DFT results

Calculations on K2V3SbO10 in Pna21 with r2SCAN+U yield a volume of the conventional unit cell of 972.8 Å³ and a number of atoms in the cell of 64.
With MACE-MPA-0 (machine-learned potential), we obtain for CoAg2Cu3Sn6 in P3m1 a volume of the conventional unit cell of 244.9 Å³, a number of atoms in the cell of 12 and a volume per atom of 20.41 Å³.
Calculations on TlAuSe in P63/mmc, #194 with r2SCAN+rVV10 yield a volume of the conventional unit cell (6 atoms) of 154.0 Å³ and a volume per atom of 25.67 Å³.
With r²SCAN, we obtain for Cr6C in P4/mmm, #123 a volume of the conventional unit cell (Z = 1) of 82.18 Å³.
With HSE, we obtain for L21 TiFe2Sn a volume of the conventional unit cell of 212.2 Å³ and a number of formula units Z of 4.
Calculations on BaAg2MnO6 in C2/m with r²SCAN yield a volume of the conventional unit cell (Z = 2) of 302.8 Å³.
With r2SCAN+D4, we obtain for clinocervantite (antimony(III,V) oxide) a volume of the conventional unit cell (24 atoms) of 305.0 Å³ and a volume per atom of 12.71 Å³.
Calculations on TiVSi in P-62m, #189 with GGA-PBEsol yield a volume of the conventional unit cell of 126.9 Å³, a number of atoms in the cell of 9 and a volume per atom of 14.10 Å³.
With r2SCAN-L, we obtain for γ'-molybdenum monocarbide a volume of the conventional unit cell of 84.17 Å³ and a number of formula units Z of 4.
Calculations on Rh2Pd3 in I4/mmm with r²SCAN yield a volume of the conventional unit cell of 144.3 Å³ and a number of formula units Z of 2.
Calculations on Ti8In in I4/mmm, #139 with r²SCAN yield a volume of the conventional unit cell of 319.9 Å³ and a number of atoms in the cell of 18.
Calculations on LiZnInN2 in P-4m2, #115 with HSE yield a volume of the conventional unit cell of 59.70 Å³ and a number of atoms in the cell of 5.
Calculations on YScN2 in C2/m, #12 with PET-MAD-S 1.6 (machine-learned potential) yield a volume of the conventional unit cell of 314.3 Å³, a number of atoms in the cell of 24 and a volume per atom of 13.10 Å³.
With r²SCAN, we obtain for Ni6Si2B in P-62m a volume of the conventional unit cell of 90.00 Å³, a number of atoms in the cell of 9 and a volume per atom of 10.00 Å³.
With r²SCAN, we obtain for Lu3Ru3GeAs2 in P-6 a volume of the conventional unit cell (9 atoms) of 156.1 Å³ and a volume per atom of 17.34 Å³.
With GGA-PBEsol, we obtain for Ru2CuAl in Fm-3m, #225 a volume of the conventional unit cell (16 atoms) of 205.6 Å³ and a volume per atom of 12.85 Å³.